{"formula": "Hf4ZnC3", "sg": "P63/mmc", "xc": "PBEsol", "cell volume V (Z = 2) [Å³]": 226.3}
{"formula": "CaNi4Ga6", "sg": "P-6m2, #187", "xc": "HSE06", "unit-cell volume [Å³]": 162.6, "number of formula units Z": 1}
{"formula": "tungsten diiodide dioxide", "sg": "C2/c, #15", "xc": "r2SCAN+D4", "unit cell volume [Å³]": 496.4, "number of formula units Z": 4}
{"formula": "Ba4RhAu", "sg": "C2/m, #12", "xc": "LDA", "unit-cell volume (Z = 2) [Å³]": 472.8, "volume per atom [Å³]": 39.40}
{"formula": "HgGaAlSiAs4", "sg": "P222", "xc": "HSE06", "unit cell volume (8 atoms) [Å³]": 187.9, "volume per atom [Å³]": 23.49}
{"formula": "InGa2P2Sb", "sg": "Imm2, #44", "xc": "PET-OMat-S (machine-learned potential)", "unit-cell volume [Å³]": 304.4, "number of formula units Z": 2}
{"formula": "Sr4AsBiO", "sg": "I4mm, #107", "xc": "r2SCAN-L", "unit-cell volume [Å³]": 417.6, "number of atoms in the cell": 14}
{"formula": "CrB-type vanadium monoboride", "xc": "r2SCAN", "cell volume (Z = 4) [Å³]": 71.76}
{"formula": "Ca3Mg2In2", "sg": "Immm, #71", "xc": "r2SCAN", "unit cell volume [Å³]": 406.3, "number of atoms in the cell": 14, "volume per atom [Å³]": 29.02}
{"formula": "LaTi2CoIr", "sg": "Cmcm, #63", "xc": "r2SCAN+rVV10", "unit cell volume (20 atoms) [Å³]": 371.4}
{"formula": "AgNiCuAl", "sg": "Pmmm", "xc": "LDA", "unit cell volume (4 atoms) [Å³]": 50.10}
{"formula": "BaHgAsF", "sg": "P4/nmm", "xc": "MS0", "volume of the unit cell (Z = 2) [Å³]": 186.1, "volume per atom [Å³]": 23.27}
{"formula": "Sb2As2Te3", "sg": "R-3m, #166", "xc": "r2SCAN+D4", "cell volume (hexagonal axes, 21 atoms) [Å³]": 601.6, "volume per atom [Å³]": 28.65}
{"formula": "Li3NbO4", "sg": "I4/mmm", "xc": "PBEsol", "volume of the conventional unit cell [Å³]": 141.6, "number of formula units Z": 2, "volume per atom [Å³]": 8.851}
{"formula": "In3Ga3PAs5", "sg": "P1, #1", "xc": "r2SCAN", "volume of the unit cell [Å³]": 300.2, "number of atoms in the cell": 12}
{"formula": "MoPt3", "sg": "Pmmn, #59", "xc": "vdW-DF", "conventional cell volume (8 atoms) [Å³]": 128.9, "volume per atom [Å³]": 16.11}
{"formula": "CrV2NbN4", "sg": "C2/m, #12", "xc": "MACE-MPA-0 (machine-learned potential)", "unit cell volume [Å³]": 147.7, "number of atoms in the cell": 16}
{"formula": "CoNi6Sb", "sg": "P4/mmm, #123", "xc": "r2SCAN", "unit-cell volume (8 atoms) [Å³]": 93.17}
{"formula": "RbLi2F3", "sg": "I4/mmm, #139", "xc": "HSE06", "unit cell volume (Z = 2) [Å³]": 148.8, "volume per atom [Å³]": 12.40}
{"formula": "Hg2Zn2S3Se", "sg": "P3m1, #156", "xc": "SevenNet-l3i5 (machine-learned potential)", "conventional cell volume (8 atoms) [Å³]": 195.7}
{"formula": "SrTaBiO6", "sg": "P312", "xc": "HSE06", "cell volume V (9 atoms) [Å³]": 137.8}
{"formula": "SrSc2S3O", "sg": "Cmc21, #36", "xc": "MACE-MPA-0 (machine-learned potential)", "unit cell volume [Å³]": 553.4, "number of atoms in the cell": 28, "volume per atom [Å³]": 19.76}
{"formula": "In2PN", "sg": "P-4m2, #115", "xc": "MACE-MPA-0 (machine-learned potential)", "conventional cell volume [Å³]": 81.83, "number of atoms in the cell": 4}
{"formula": "HfMoVS6", "sg": "P312, #149", "xc": "r2SCAN+D3(BJ)", "volume of the unit cell [Å³]": 174.2, "number of atoms in the cell": 9}